DFT results

When Ce(NH2)N (P21/m) is calculated with DFT-HSE06, the computed minimum direct band gap is 2.61 eV.
When a (110) film of CsI (approx. thickness 10 Å, Rb instead of the outermost Cs) is calculated with DFT-HSE06, the computed bandgap energy is 3.86 eV.
When FeHf2O5 (Cmcm) is calculated with PBE+U, the a-axis length is 3.983 Å, the length of lattice vector b is 10.44 Å and the cell length c is 10.57 Å.
We ran r²SCAN+U on KCoCl3 (#167) and found that its magnetic moment is 0.00 Bohr magnetons per atom.
We ran DFT-PBEsol on Mg2H3F (#74) and found that its atomic volume is 10.3 Å³ per atom.
When Zr2BCl2 (#164) is calculated with DFT-r2SCAN, the spectral width of the hyperbolic region is 0.89 eV, the C*_ab is 19, the L* value is 59, the a* value is 13, the color coordinate b* is 14 and the minimum plasma frequency over polarization directions is 0.48 eV.
We ran r²SCAN+rVV10 on Sr2HfS4 (#139) and found that its ΔH_f is -2.12 eV/atom.
When Ga3AsS3 (#31) (start: r²SCAN) is calculated with GW (G0W0@r²SCAN), the computed bandgap energy is 2.28 eV.
We ran DFT-PBE on strontiofluorite (SrF2) and found that its wavenumber of the lowest-lying optical phonon at the Brillouin zone centre (negative if imaginary) is 208.6 cm⁻¹.
When LaGaN2 (I-42d) is calculated with r²SCAN, of the electrons alone, at long wavelengths, the refractive index anisotropy (Δn) is 0.269 and the n is 2.735.
We ran DFT-PBEsol on InSb-I and found that its empirically estimated Vickers hardness is 3.130 GPa, its polycrystalline longitudinal elastic wave velocity v_l is 3.521 km s⁻¹, its polycrystalline shear wave velocity is 1.913 km s⁻¹ and its Debye temperature from elastic constants is 194.8 K. In the lab, InSb (F-43m) shows a Knoop hardness of 2.2 GPa, a longitudinal speed of sound of 3.4 km/s, a transverse speed of sound of 1.91 km/s (293 K) and a Debye temperature of 200 K (zincblende, from elastic constants).
When ringwoodite (Mg2SiO4) (ε_biax = -1.6% in the (001) plane) is calculated with DFT-PBEsol, the wavenumber of the lowest-lying optical phonon at the Brillouin zone centre (negative if imaginary) is 199.8 cm⁻¹, the average lattice thermal conductivity at 300 K is 36.99 W/m-K, the 300 K lattice thermal conductivity (LTC) transverse to the c axis is 38.92 W/m-K, the c-axis lattice thermal conductivity at 300 K is 33.14 W/m-K and the directionally averaged lattice thermal conductivity at 300 K without isotope scattering is 38.23 W/m-K. Experimentally, unstrained Mg2SiO4 (forsterite, Pnma) has a thermal conductivity of 5.06 W/(m K), a thermal conductivity of 5.03 W/(m K) (293 K) and a thermal conductivity of 3.3 W/(m K) (ceramic).